Simulation summary

r2SCAN+D4 run on PTeO4F in #2 finished: volume of the unit cell (Z = 2) = 190.5 Å³, volume per atom = 13.61 Å³
DFT-LDA run on Li6PSe5Cl in F-43m finished: conventional cell volume = 1172 Å³, number of atoms in the cell = 52, volume per atom = 22.54 Å³
WC run on fluorite-type NiSi2 finished: conventional cell volume = 157.7 Å³, number of formula units Z = 4, volume per atom = 13.14 Å³
HSE06 hybrid DFT run on Bi2LiK2Rb3 in #166 finished: volume of the conventional unit cell (hexagonal axes) = 1013 Å³, number of atoms in the cell = 24